First-principles data

At the AMSET without the carriers' screening of phonons (r2SCAN's bands fitted to HSE06's, with spin-orbit coupling) level, tetragonal Cs1 K1 Te1 in P4/nmm shows a hole mobility at 600 K (AMSET) of 1 cm²/Vs, a (S²σ)_max for hole doping (AMSET, T = 600 K) of 0.9 μW/(cm K²), a Seebeck coefficient calculated with AMSET at 600 K and a hole concentration of 10¹⁹ cm⁻³ of 431 μV K⁻¹, a ZT_max (p-type, T = 600 K, κph assumed) of 0.05, a μh (AMSET, 600 K, second-best axis) of 1 cm²/Vs and a 1/τ_POP (holes, pure crystal, 600 K) of 913.3 per ps.
According to AMSET without the carriers' screening of phonons (r2SCAN's bands fitted to HSE06's, with spin-orbit coupling), monoclinic Cd2 Mg1 Sb4 Zn1 in Pc (temperature: 600, bands: hse06, carriers: holes, doping: 19) has a hole mobility at 600 K (AMSET) of 114 cm²/Vs, a μh (AMSET, 600 K, second-best axis) of 64 cm²/Vs, a fraction of hole scattering due to polar phonons in the pure crystal at 600 K of 97 %, a 1/τ_POP (holes, pure crystal, 600 K) of 45.7 per ps, a hole drift mobility μ computed using AMSET at a carrier density of 10¹⁹ cm⁻³ and 600 K of 97 cm²/Vs and a hole conductivity σp from AMSET (10¹⁹ holes/cm³, 600 K) of 155 S/cm.